Computed values

At the r2SCAN level, ZnAlON (Pca2_1, #29) (remark: signs depend on the cell's orientation) shows a NLO coefficient d32 of -1.06 pm/V, a NLO coefficient d31 of -0.40 pm/V and a NLO coefficient d33 of -0.09 pm/V.
At the r2SCAN level, tetragonal dibarium magnesium disilicate (remark: signs depend on the cell's orientation) shows a NLO coefficient d14 of -0.16 pm/V.
At the r2SCAN level, CuBSeS (Cc, #9) (remark: signs depend on the cell's orientation) shows a NLO coefficient d31 of -11.1 pm/V, a NLO coefficient d32 of 10.0 pm/V, a NLO coefficient d13 of -5.96 pm/V, a NLO coefficient d12 of -3.34 pm/V, a NLO coefficient d33 of -1.70 pm/V and a NLO coefficient d11 of 0.60 pm/V.
According to r2SCAN, SrBiO3 (R3, #146) (remark: signs depend on the cell's orientation) has a NLO coefficient d22 of 18.2 pm/V, a NLO coefficient d33 of -5.16 pm/V, a NLO coefficient d31 of -1.32 pm/V and a NLO coefficient d11 of -1.31 pm/V.
At the r2SCAN level, GaPSe2S2 (P1, #1) (remark: signs depend on the cell's orientation) shows a NLO coefficient d14 of 31.4 pm/V, a NLO coefficient d31 of -19.9 pm/V, a NLO coefficient d11 of 15.6 pm/V, a NLO coefficient d32 of 14.4 pm/V, a NLO coefficient d13 of 12.2 pm/V and a NLO coefficient d16 of -5.65 pm/V.
At the r2SCAN level, orthorhombic Naples yellow (Ima2, #46) (remark: signs depend on the cell's orientation) shows a NLO coefficient d32 of -1.52 pm/V, a NLO coefficient d31 of 1.28 pm/V and a NLO coefficient d33 of 0.95 pm/V.
According to r2SCAN, CaLa2Se4 (I-42d, #122) (remark: signs depend on the cell's orientation) has a NLO coefficient d14 of 7.38 pm/V.
At the r2SCAN level, Hg3Te2Cl2 (I2_13, #199) (remark: signs depend on the cell's orientation) shows a NLO coefficient d14 of -2.48 pm/V.